First-principles data

magnesium carbonate (P321, trigonal), for T = 300 K / r²SCAN / lattice thermal conductivity within one 100 nm grain (a) 8.1 W/(m K) / lattice thermal conductivity within one 100 nm grain (b) 8.1 W/(m K) / lattice thermal conductivity within one 100 nm grain (c) 6.3 W/(m K)
MgPt (P4/mmm) / r²SCAN / field gradient Vzz (Mg) -0.64 ×10²¹ V/m² / field gradient's asymmetry (Mg) 0.00 / quadrupole coupling size (Mg) 3.10 MHz / highest NQR line (Mg) 0.930 MHz
InAlP (In content 43.75%)/AlGaAs (Al content 50%) heterostructure, coherently strained to (001)-oriented GaAs / HSE06 + spin-orbit coupling / hole barrier from the first layer into the second -0.532 eV / theoretical first layer's gap 2.177 eV / theoretical second layer's gap 1.956 eV
VInSbF6 (P3, trigonal) / r²SCAN / lattice constant a 5.820 Å / density 4.070 g/cm³ / mean distance to the nearest neighbour 2.071 Å
yttrium palladium gallium germanide (Y3Pd2Ga3Ge) (P-62m, hexagonal) / r²SCAN / nearest neighbours (Pd–Ga) 2.74 Å / nearest neighbours (Ga–Ge) 2.76 Å / nearest neighbours (Y–Ge) 2.93 Å
Rb2IrBr5Cl (I4mm, tetragonal) / r2SCAN+rVV10 / formation energy -1.18 eV per atom
promethium(III) chloride (P6_3/mmc, hexagonal) / r2SCAN+rVV10 (remark: 4f levels left out) / energy above hull 195 meV/atom / density 3.22 g/cm³ [observed: PmCl3 (hexagonal, P63/m): density 4.23 g/cm³ (298 K, X-ray density)]
barium silver iodide (BaAgI3) (C2/m, monoclinic), (001) surface, 20.3-Å-thick slab / GGA-PBEsol / surface ionization energy 5.18 eV